Simulation summary

With PBEsol, we obtain for PdAg₃N in #221 a Drude plasma energy (mean over directions) of 2.057 eV, a resistivity times mean free path, ρλ (mean over directions) of 51.06 10⁻¹⁶ Ω m², a Poisson's ratio (Hill average) of 0.351, a longitudinal speed of sound in a polycrystal of 4.452 km/s, a transverse speed of sound in a polycrystal of 2.132 km/s and an elastic Debye temperature of 291.0 K.